Simulation summary

According to r2SCAN, the (110) surface of Zr3WN6 [Cmc21] (ending in N over ZrN, from the bulk band edges) has a surface ionization energy of 5.50 eV.